First-principles data

- MgHfCo$_{4}$ (space group F$\bar{4}$3m): r2SCAN unit cell volume 319.4 Å³, number of formula units Z 4
- YPd2Au8 (space group C2/m): r2SCAN unit cell volume (22 atoms) 391.2 Å³, volume per atom 17.78 Å³
- PtSb2 (space group Fm-3m): HSE03 unit cell volume (Z = 4) 285.2 Å³
- Fe2Co2Pd5Au3 (space group Cm): PET-OMat-S (machine-learned potential) unit cell volume (Z = 2) 357.0 Å³
- Cd$_{4}$OS$_{3}$ (space group P$\bar{4}$3m): HSE06 unit cell volume (Z = 1) 182.7 Å³
- Na4Cu3FeO8 (space group R-3m): r2SCANh unit cell volume (hexagonal axes, Z = 3) 481.9 Å³
- LiLu$_{2}$NbO$_{6}$ (space group R3): AM05 unit cell volume (hexagonal axes) 379.7 Å³, number of atoms in the cell 30
- LuSe (space group P63mc): LDA unit cell volume (4 atoms) 109.0 Å³